{"compound": "Au2InSn7", "space_group": "P1", "method": "DFT-HSE06", "formation energy per atom [eV/atom]": -0.02}
{"compound": "α-krypton difluoride", "system": "at a pressure of 2 GPa", "method": "HSE06+D3", "remark": "doubtful", "direction-averaged hole mass mh (harmonic mean) [mₑ]": 2.655}
{"compound": "CoNi3Pd2", "space_group": "P3m1", "system": "in the CoNi3Cu2 lattice", "method": "DFT-PBEsol", "lowest optical-branch frequency at the BZ center (negative for an imaginary mode) [cm^-1]": 71.13}
{"compound": "lithium dysprosium double tungstate (LiDyW2O8)", "space_group": "P2/c", "method": "DFT-r2SCAN", "remark": "has imaginary modes", "high-frequency dielectric constant": 4.06, "n": 2.02, "birefringence Δn": 0.069, "R (below Eg)": 0.113, "electronic dipole polarizability [Å³ per formula unit]": 17.5, "ωLO,max [cm^-1]": 934}
{"compound": "SrPtAl11", "space_group": "C2/m", "method": "DFT-r2SCAN", "calculated Eg^SOC [eV]": 0.00}
{"compound": "InBNP", "space_group": "R3m", "system": "at 5 GPa", "method": "DFT-PBEsol", "lowest optical-branch frequency at the BZ center (negative for an imaginary mode) [cm^-1]": 137.6}
{"compound": "Ba4PtI3", "space_group": "P2/c", "method": "r²SCAN+rVV10", "net spin moment [μ_B/atom]": 0.00}
{"compound": "P-3m1 MgAl2C2(0001) on Fd-3m Si(111)", "method": "r²SCAN+rVV10 with HSE06 band edges", "valence-band offset (MgAl2C2 minus Si) [eV]": -0.259, "conduction-band offset (MgAl2C2 minus Si) [eV]": 1.15}